Simulation summary

Ta$_{0.7}$La$_{0.3}$O$_{1.6}$N$_{0.4}$ gate dielectric on GaN; dielectric-dependent PBE0 (remark: a learned potential made the glass); theoretical insulator gap 4.247 eV
Ga$_{0.9}$Be$_{0.1}$O$_{1.45}$ gate dielectric on GaN; dielectric-dependent PBE0 (remark: a learned potential made the glass); theoretical insulator gap 4.773 eV
amorphous Ta0.9Zn0.1O2.35 on 4H-SiC; dielectric-dependent PBE0 (remark: a learned potential made the glass); theoretical insulator gap 5.492 eV
Ta$_{0.9}$Ca$_{0.1}$O$_{2.35}$ gate dielectric on GaN; dielectric-dependent PBE0 (remark: a learned potential made the glass); theoretical insulator gap 5.727 eV
ScYO$_3$ gate dielectric on 4H-SiC; dielectric-dependent PBE0 (remark: a learned potential made the glass); theoretical insulator gap 5.88 eV